Fr$_{5}$BrF$_{4}$ (C2/m, no. 12) was studied in r2SCAN+rVV10 shifted to the HSE06 gap, where its index of refraction along b at a wavelength of 589 nm equals 1.65, its refractive index at 589 nm normal to the bc plane equals 1.66 and its refractive index n$_{c}$ at 589 nm equals 1.67.
Within DFT-r2SCAN, Rh$_{2}$InGe (rhodium indium germanide) (Pmmn, no. 59) is found to have a bulk modulus B of 149 GPa.
Mn4H17P9O23 (P1) was studied in r2SCAN+U+rVV10, where its exfoliation energy normalised by in-plane area equals 7.0 meV/Å².
Within r2SCAN+rVV10, FrLuMnSe$_{3}$ (francium lutetium manganese selenide) (Cmcm, no. 63) is found to have a splitting between the top valence band and the next same-spin band of 0.00 eV.
Mg$_{4}$Cd$_{2}$S$_{3}$Se$_{3}$ (P3m1, no. 156) was studied in DFT-r2SCAN, where its hole effective mass (harmonic mean over directions) equals 0.497 m_e.
Within DFT-PBEsol, Bi$_{2}$Te$_{3}$ (bismuth telluride) (R$\bar{3}$c, no. 167) is found to have a density of 7.134 g cm⁻³, a mean NN distance of 3.115 Å, an a of 7.866 Å, a length of lattice vector c of 20.87 Å and a mean bond length between the Te site and its 8 nearest neighbours of 3.634 Å. When Bi2Te3 (tellurobismuthite, Bi2Te2S type, R-3m) is measured, the density is 7.862 g/cm³ (298 K, X-ray diffraction).
Within r2SCAN+U, VP2O6 (C2/c) is found to have a m$_{e}$* (DOS) of 0.54 m_e, an effective density of states at the conduction band edge at 300 K of 9.9e+18 per cm³, a gap to the next-higher conduction band in the same spin channel of 0.44 eV, a valence-band density-of-states effective mass of 32 m_e, an effective density of states in the valence band at 300 K of 4.6e+21 per cm³ and a splitting between the top valence band and the next same-spin band of 0.00 eV.
A (103) slab of NiPd$_{2}$Zn$_{3}$ intermetallic (P4/mmm, no. 123) (NiPd$_{2}$Zn$_{3}$-terminated, with NiPd$_{2}$Zn$_{3}$ beneath) was studied in DFT-r2SCAN, where its work function φ equals 4.76 eV.